MoBiN3 (space group #63) (biaxial ε_∥ = -1%, (001) plane) was studied in GGA-PBEsol, where its lowest zone-center optical phonon frequency (negative if imaginary) equals 28.29 cm-1.
Within GGA-PBEsol, Mg4PbSeTe4 (space group #139) (at p = 4 GPa) is found to have a lowest zone-center optical phonon frequency (negative if imaginary) of 31.10 cm-1.
NiLa2Si (space group #160) was studied in GGA-PBEsol, where its lowest zone-center optical phonon frequency (negative if imaginary) equals 109.0 cm-1, its phonon-limited basal-plane resistivity at room temperature equals 91.11 micro-ohm cm, its c-axis resistivity due to electron-phonon scattering at room temperature equals 91.64 micro-ohm cm, its λ_ep equals 0.557 and its 300 K electron mean free path equals 2.650 nm.
Within HSE, GeS2 (space group #152) (biaxial ε_∥ = +0.75%, (0001) plane) is found to have a lowest zone-center optical phonon frequency (negative if imaginary) of 47.95 cm-1.
Within PET-OMat-S (machine-learned potential), InAgMg2Se4 (space group #121) (biaxial ε_∥ = +0.75%, (100) plane) is found to have a lowest zone-center optical phonon frequency (negative if imaginary) of 43.14 cm-1.
Within HSE, Al4N3P (space group #8) (strained +2.25% in shear between [010] and [100]) is found to have a lowest zone-center optical phonon frequency (negative if imaginary) of 155.9 cm-1.
GaIn3AsPSb2 (space group #8) was studied in BEEF-vdW, where its lowest zone-center optical phonon frequency (negative if imaginary) equals 35.22 cm-1.
Within BEEF-vdW, SnPd2Cu (space group #225) is found to have a lowest zone-center optical phonon frequency (negative if imaginary) of 116.2 cm-1.